{"compound": "potassium lanthanum tetrafluoride", "space_group": "I4₁/amd, #141", "method": "DFT-PBE", "unit cell volume (Z = 4) [Å³]": 421.9}
{"compound": "Ni₂SbBr", "space_group": "P4̄m2, #115", "method": "PET-OMat-S (machine-learned potential)", "unit cell volume [Å³]": 83.04, "number of formula units Z": 1, "volume per atom [Å³]": 20.76}